DFT (r2SCAN) predicts that Au₄AgMg₃ (space group P4/mmm) has an E_form of -0.48 eV/atom.
DFT (PBEsol) gives PbFeMn₂ (space group P4/mmm) an E_form of 0.46 eV/atom.
DFT (r2SCAN) predicts that Al₄PtRhSr₂ (space group Amm2) has an E_form of -0.79 eV/atom.
DFT (r2SCAN) predicts that SnAl₄Ag₃Sr₂ (space group P4̄m2) has an E_form of -0.29 eV/atom.
MACE-MPA-0 (machine-learned potential) gives ZnHg₂Cd₂Te₅ (space group I4̄m2) an E_form of -0.36 eV/atom.
WC gives Pd₂Nb₃Zr₅ (space group Amm2) (remark: doubtful: it includes the strain energy of another functional's geometry) an E_form of -0.13 eV/atom.
hybrid DFT (HSE06) gives Pd₃CoIr₄Sr₈ (space group R3m) (remark: doubtful: it includes the strain energy of another functional's geometry) an E_form of -0.30 eV/atom.
DFT (r2SCAN) gives Pt₁₄CrTa (space group P4/mmm) an E_form of -0.31 eV/atom.
DFT (PBEsol) gives V₂Ta₃TiN₆ (space group R32) an E_form of -1.33 eV/atom.
DFT (r2SCAN) gives MgBaSbBr (space group P4/nmm) an E_form of -1.49 eV/atom.
DFT (r2SCAN) predicts that Co₇U₄B₆ (space group Im3̄m) has an E_form of -0.17 eV/atom.
r2SCAN+rVV10 gives CrRb₄Se₄ (space group P4₂/nmc) an E_form of -1.16 eV/atom.
DFT (r2SCAN) gives Ni₈Ge₂Si (space group Immm) an E_form of -0.28 eV/atom.
WC predicts that WCo2Ni (space group P4/mmm) (remark: doubtful: it includes the strain energy of another functional's geometry) has an E_form of -0.07 eV/atom.
r2SCAN+rVV10 predicts that V₂NiAg₂Te₆ (space group P1̄) has an E_form of -0.24 eV/atom.
r2SCAN+rVV10 gives In₂Rh₂Ba₃ (space group C2/m) an E_form of -0.33 eV/atom.
r2SCAN+SOC predicts that TaNbCSn (space group P3̄m1) has an E_form of -0.46 eV/atom.
AM05 gives WTa₂ (space group P4/mmm) (remark: doubtful: it includes the strain energy of another functional's geometry) an E_form of -0.06 eV/atom.
DFT (r2SCAN) predicts that ZnCr₂Sc (space group P4/nmm) has an E_form of -0.14 eV/atom.
DFT (r2SCAN) predicts that VCaO₂ (space group R3̄m) has an E_form of -2.72 eV/atom.
hybrid DFT (HSE06) gives Al₄ZnMgSe₈ (space group R3m) an E_form of -0.96 eV/atom.
MACE-MPA-0 (machine-learned potential) gives Hf₄CN₂ (space group P1) (ordering with P1 symmetry, 25% of pairs unlike) an E_form of -1.35 eV/atom.
revPBE gives spinel cadmium indate an E_form of -1.31 eV/atom.
DFT (r2SCAN) gives AlCo₅Sc₂B₂ (space group P4/mbm) an E_form of -0.51 eV/atom.